Simulation summary

Within TM, LiYRhP in F-43m is found to have an electron effective mass m* of 0.36 m_e.
Measurements on InCl (P213) find a formation enthalpy of -186.2 kJ/mol (298.15 K). Within vdW-DF-cx, alpha-InCl in P2_13 is found to have a formation energy per atom of -0.9 eV/atom.
Within r2SCAN+rVV10 with HSE06 band edges, a vacancy on the Ge sublattice (VGe) in orthorhombic Ge2S3 in Pnma (Wyckoff 4c, x = 0.05, y = 0.25, z = 0.16, in the chemical potential limit that most favors the defect) (remark: further charges may be stable) is found to have a ΔE_f(q = 0) with the Fermi energy at the VBM of 1.84 eV and a ΔE_f(q = -2) with the Fermi energy at the VBM of 2.89 eV.
Within r2SCAN, tetragonal Mn12Ge4N3 in P4/m is found to have a ⟨q_Bader⟩(Mn) of 0.74 e, a ⟨q_Bader⟩(Ge) of -0.98 e and a ⟨q_Bader⟩(N) of -1.67 e.